Calculations on Mn3OF8 (P-1) with r²SCAN+U yield an effective mass mn* for electrons 4° away from [1−10] of 2.0 m₀, an effective mass mn* for electrons 19° away from [110] of 9.2 m₀ and a conduction-band effective mass at 19° from the normal to the (001) plane of 34 m₀.
With DFT (r2SCAN), we obtain for a neutral vacancy on the scandium sublattice in ScZn12 intermetallic (I4/mmm) (Sc-rich) an E_f (unrelaxed) of 3.17 eV and a variation of the total magnetic moment of 0.0 Bohr magnetons.
With r²SCAN+rVV10 with HSE06 band edges, we obtain for a zirconium dopant on an antimony site in trigonal SbI3 a (2-/3-) thermodynamic transition level above the valence band edge of 2.37 eV and a (2-/3-) thermodynamic transition level below the conduction band edge of 0.24 eV.
Calculations on FrLa(SeO4)2 (P-3) with DFT (r2SCAN) yield an E_f of -1.67 eV atom⁻¹.
With r²SCAN+rVV10, we obtain for CaMnTe2 (P-3m1) a largest sphere-integrated spin magnetic moment of 4.49 Bohr magnetons.
Calculations on a fluorine–hydrogen defect pair (F_O–H_i) in wurtzite ZnO (P6_3mc) with hybrid DFT (HSE06) (remark: F_O–H_i(+2) is lower with its parts further apart) yield a complex binding energy (> 0 is attractive) for F_O^+ + H_i^+ → (F_O–H_i)^2+ of -0.51 eV.
Calculations on CaYGaGeO6 (Pm) with DFT (r2SCAN) yield an ion-clamped dielectric constant (r²SCAN) of 4.08.
Calculations on InBSb2 (P-4m2) with DFT (PBEsol) yield a lowest zone-centre optic mode frequency (negative when imaginary) of 21.23 1/cm.